First-principles data

Task: estimate the r2SCAN+U result for BaCoTe2O8 (C2/m).
Answer: Bader volume averaged over Ba sites 25.7 Å^3, Bader volume averaged over Co sites 9.1 Å^3, Bader volume averaged over Te sites 12.8 Å^3 and Bader volume averaged over O sites 16.6 Å^3

Q: What does DFT-r2SCAN give for YMnNi2 (R-3m)?
A: The Bader volume averaged over Y sites is 15.9 Å^3, the Bader volume averaged over Mn sites is 15.1 Å^3 and the Bader volume averaged over Ni sites is 18.0 Å^3.

Q: What does r2SCAN+rVV10 give for C12H16BrNO3 (P-1)?
A: The Bader volume averaged over C sites is 8.1 Å^3, the Bader volume averaged over H sites is 6.4 Å^3, the Bader volume averaged over O sites is 16.5 Å^3, the Bader volume averaged over N sites is 11.5 Å^3 and the Bader volume averaged over Br sites is 34.0 Å^3.

Q: What does r2SCAN+rVV10 give for BiTiAsO5 (P-1)?
A: The Bader volume averaged over Bi sites is 20.8 Å^3, the Bader volume averaged over Ti sites is 7.1 Å^3, the Bader volume averaged over As sites is 15.7 Å^3 and the Bader volume averaged over O sites is 13.6 Å^3.

Q: What does DFT-r2SCAN give for K6Si2O7 (P2_1/c)?
A: The Bader volume averaged over K sites is 19.7 Å^3, the Bader volume averaged over Si sites is 2.9 Å^3 and the Bader volume averaged over O sites is 18.4 Å^3.

Q: What does DFT-r2SCAN give for Na3Ag(NO3)4 (R32)?
A: The Bader volume averaged over Na sites is 8.4 Å^3, the Bader volume averaged over Ag sites is 20.1 Å^3, the Bader volume averaged over N sites is 5.9 Å^3 and the Bader volume averaged over O sites is 15.4 Å^3.

Task: estimate the DFT-r2SCAN result for Cu3Au3Al2 (Pmmm).
Answer: Bader volume averaged over Cu sites 12.4 Å^3, Bader volume averaged over Au sites 21.4 Å^3 and Bader volume averaged over Al sites 7.2 Å^3

Task: estimate the DFT-r2SCAN result for Sc2CoSi (Amm2).
Answer: Bader volume averaged over Sc sites 11.7 Å^3, Bader volume averaged over Co sites 22.3 Å^3 and Bader volume averaged over Si sites 23.8 Å^3

Task: estimate the DFT-r2SCAN result for ScRh4CuIn2 (P4/mmm).
Answer: Bader volume averaged over Sc sites 9.6 Å^3, Bader volume averaged over Rh sites 18.1 Å^3, Bader volume averaged over Cu sites 11.8 Å^3 and Bader volume averaged over In sites 14.8 Å^3

Q: What does r2SCAN+rVV10 give for Ba4PbS5 (I4)?
A: The Bader volume averaged over Ba sites is 27.4 Å^3, the Bader volume averaged over Pb sites is 27.9 Å^3 and the Bader volume averaged over S sites is 35.6 Å^3.

Task: estimate the r2SCAN+rVV10 result for CaAl2Si2-type BaCd2As2.
Answer: Bader volume averaged over Ba sites 27.3 Å^3, Bader volume averaged over Cd sites 22.5 Å^3 and Bader volume averaged over As sites 31.9 Å^3

Q: What does r2SCAN+rVV10 give for ZnScInTe3 (Cmcm)?
A: The Bader volume averaged over Zn sites is 15.2 Å^3, the Bader volume averaged over Sc sites is 12.0 Å^3, the Bader volume averaged over In sites is 28.1 Å^3 and the Bader volume averaged over Te sites is 39.0 Å^3.

Task: estimate the DFT-r2SCAN result for Y8C4Bi (C2/m).
Answer: Bader volume averaged over Y sites 19.1 Å^3, Bader volume averaged over C sites 22.0 Å^3 and Bader volume averaged over Bi sites 50.9 Å^3

Task: estimate the r2SCAN+rVV10 result for RbPb2BiCl8 (P2/m).
Answer: Bader volume averaged over Rb sites 27.2 Å^3, Bader volume averaged over Pb sites 25.2 Å^3, Bader volume averaged over Bi sites 20.4 Å^3 and Bader volume averaged over Cl sites 34.6 Å^3

Task: estimate the DFT-r2SCAN result for Ni3VTe4 (P-43m).
Answer: Bader volume averaged over Ni sites 15.4 Å^3, Bader volume averaged over V sites 11.3 Å^3 and Bader volume averaged over Te sites 32.2 Å^3

Q: What does r2SCAN+rVV10 give for C11H12F6 (P-1)?
A: The Bader volume averaged over C sites is 8.3 Å^3, the Bader volume averaged over H sites is 6.3 Å^3 and the Bader volume averaged over F sites is 15.0 Å^3.